DFT results

| Compound | Space group | Case | Method | Remark | Result |
|---|---|---|---|---|---|
| monoclinic Pb₂O₃ (101̄) on a cubic CdS (110) substrate | - | - | r2SCAN+rVV10 with HSE06 band edges | - | barrier height for holes going from Pb₂O₃ to CdS 0.16 eV; barrier height for electrons going from CdS to Pb₂O₃ 0.04 eV |
| La₃O₆Rh | R3̄ | CB electrons | r2SCAN with spin–orbit coupling | The electrons are so heavy that they may hop rather than move in bands, which the calculation assumes | highest power factor normalised by the relaxation time at room temperature 7.1 ×10¹⁰ W/(m K² s); highest power factor normalised by the relaxation time at 600 K 6.2 ×10¹⁰ W/(m K² s); highest power factor normalised by the relaxation time at 900 K 4.9 ×10¹⁰ W/(m K² s) |
| pyrochlore scandium pyrosilicate | Fd3̄m | substitutional Zr impurity at the Sc site (Zr_Sc) | r2SCAN with HSE06 band edges | - | (1+/0) charge transition level above the VBM 4.66 eV; (1+/0) charge transition level below the CBM 1.02 eV; (0/1-) charge transition level above the VBM 4.88 eV; (0/1-) charge transition level below the CBM 0.79 eV |
| Cl₄F₂SnTl₂ | C2/m | - | r2SCAN+rVV10 | - | electron effective mass mn* (density of states) 0.86 m_0; conduction-band effective DOS at room temperature 2e+19 cm^-3; CB1–CB2 separation 2.48 eV; hole mass 0.84 m_0; hole DOS effective mass 0.84 m_0; effective valence band density of states (300 K) 1.9e+19 cm^-3 |